Calculated properties

crystal	symmetry	functional	Re(ε) at 633 nm	imaginary part of the dielectric constant at a wavelength of 633 nm
NiS₂Te	R-3m	r²SCAN	-4.1	14
Ti-Rh-Ga compound Ti₃Rh₄Ga	Pmma	r²SCAN	7.6	17
Ba2Ge2Bi	P4/mbm	r²SCAN+rVV10	-1.7	19
Mg-Pd-Sn compound MgPdSn	Pnma	r²SCAN	-10	14
La₃Ge₄ (lanthanum germanide)	Immm	r²SCAN	3.6	13
Ca-Zn-Ga compound CaZnGa₄	Cmcm	r²SCAN	-22	28
Mg4Pd5Cu	P4/mmm	r²SCAN	-11	11
Ta-Cu-Zn compound TaCu₃Zn₂	P4/mmm	r²SCAN	-11	6.5
Ca-Mg-Zn compound Ca₂Mg₂Zn	C2/c	r²SCAN	-14	9.0
Nb2MoCu	P4/mmm	r²SCAN	-1.5	26
Ca-Rh-Ga compound Ca₂RhGa₃	R-3m	r²SCAN	-6.9	12
Ba-Zn-Al compound BaZn₂Al₆	P4/mmm	r²SCAN	-24	37
PtAuSe₄ (platinum gold selenide)	C2/m	r²SCAN+rVV10	-7.6	23
Mo-Ga-Al compound Mo₂Ga₃Al₄	C2/m	r²SCAN	16	18
Nb-W compound Nb₈W	I4/mmm	r²SCAN	-2.3	21
AlZr4N3	P63/mmc	r²SCAN	-5.3	28